DFT results

Q: What does DFT-PBEsol give for triclinic intermetallic Co4CuAg5Al4 (space group P-1, triclinic)?
A: The conventional cell volume (Z = 1) is 190.7 Å³.

Q: What does DFT-HSE06 give for LuAl(BO3)2 (space group R-3)?
A: The conventional cell volume (hexagonal axes) is 285.3 Å³ and the number of atoms in the cell is 30.

Q: What does r2SCAN+U give for monoclinic CuTiO2 (copper titanium oxide) (space group C2/m, monoclinic)?
A: The conventional cell volume (Z = 24) is 1123 Å³.

Task: estimate the SevenNet-0 (machine-learned potential) result for triclinic Zn2CuP2O8 (space group P-1, triclinic).
Answer: conventional cell volume (Z = 1) 151.7 Å³ and volume per atom 11.67 Å³

Task: estimate the DFT-r2SCAN result for ScZr3Ni2 (space group Cmcm).
Answer: conventional cell volume (24 atoms) 439.4 Å³

Q: What does r2SCAN+SOC give for Mg2YAg3 (space group P4/mmm)?
A: The conventional cell volume (6 atoms) is 119.5 Å³.

Q: What does r2SCAN+SOC give for Rb2SnH6 (space group Fm-3m)?
A: The conventional cell volume (Z = 4) is 624.2 Å³ and the volume per atom is 17.34 Å³.

Task: estimate the DFT-PBEsol result for Na2AlScTe4 (space group P2/m).
Answer: conventional cell volume 219.8 Å³ and number of atoms in the cell 8

Q: What does r2SCAN+U give for triclinic Sr4Mn2Mo2O11 (strontium manganese molybdenum oxide) (space group P1, triclinic)?
A: The conventional cell volume (19 atoms) is 262.6 Å³.

Q: What does DFT-r2SCAN give for rock-salt ZrN (space group Fm-3m, cubic)?
A: The conventional cell volume is 96.45 Å³ and the number of atoms in the cell is 8.

Task: estimate the DFT-PBEsol result for rhombohedral Ba2SrRe2O8 (barium strontium rhenium oxide) (space group R-3m, rhombohedral) (remark: not the ground state).
Answer: conventional cell volume (hexagonal axes) 634.4 Å³ and number of formula units Z 3

Task: estimate the MACE-MPA-0 (machine-learned potential) result for Zr2Pt2Si3Ge (space group Pm).
Answer: conventional cell volume 132.7 Å³ and number of formula units Z 1

Task: estimate the DFT-r2SCAN result for Y3MgIn (space group Cmcm).
Answer: conventional cell volume (Z = 4) 564.8 Å³

Q: What does DFT-r2SCAN give for tetragonal intermetallic La3AgIn2 (space group P4/mmm, tetragonal)?
A: The conventional cell volume (6 atoms) is 179.0 Å³.

Task: estimate the optB88-vdW result for monoclinic Sr2Ca2Zn2P2BiSb (space group Cm, monoclinic).
Answer: conventional cell volume (Z = 2) 546.4 Å³

Task: estimate the r2SCAN+rVV10 result for monoclinic CaTl2Br4 (calcium thallium bromide) (space group C2/m, monoclinic) (remark: doubtful: it relaxed to a cell whose proportions differ from the given one's by over 8%).
Answer: conventional cell volume (14 atoms) 455.9 Å³

Task: estimate the SevenNet-0 (machine-learned potential) result for orthorhombic intermetallic Nb2VCu (space group Ama2, orthorhombic).
Answer: conventional cell volume 251.1 Å³, number of atoms in the cell 16 and volume per atom 15.70 Å³

Q: What does DFT-r2SCAN give for rhombohedral LaSiO (space group R-3m, rhombohedral)?
A: The conventional cell volume (hexagonal axes, Z = 6) is 363.1 Å³ and the volume per atom is 20.17 Å³.

Q: What does r2SCAN+rVV10 give for trigonal CuGe2SiSbTe (space group P3m1, trigonal)?
A: The conventional cell volume is 148.7 Å³ and the number of formula units Z is 1.

Task: estimate the DFT-PBEsol result for tetragonal Gd2AuSb4 (gadolinium gold antimonide) (space group P-4m2, tetragonal).
Answer: conventional cell volume 181.0 Å³ and number of formula units Z 1

Q: What does HISS give for tetragonal Zr3Pt4As4 (zirconium platinum arsenide) (space group I-42m, tetragonal)?
A: The conventional cell volume is 448.5 Å³, the number of formula units Z is 2 and the volume per atom is 20.39 Å³.

Q: What does DFT-PBEsol give for tetragonal intermetallic V4Fe4Co (space group I4/mmm, tetragonal) (remark: doubtful: it relaxed to a cell whose proportions differ from the given one's by over 8%)?
A: The conventional cell volume is 201.7 Å³, the number of formula units Z is 2 and the volume per atom is 11.21 Å³.

Q: What does MACE-MPA-0 (machine-learned potential) give for rhombohedral BaIn2PbO6 (barium indium lead oxide) (space group R-3, rhombohedral)?
A: The conventional cell volume (hexagonal axes) is 547.8 Å³, the number of atoms in the cell is 30 and the volume per atom is 18.26 Å³.

Q: What does r2SCAN+rVV10 give for Ba5Al4Si4H6 (space group R-3m)?
A: The conventional cell volume (hexagonal axes) is 1198 Å³ and the number of atoms in the cell is 57.